Crystal  Symmetry  Method  λep (r2SCAN)
HfZrN2  R-3m  linear response in r2SCAN  0.87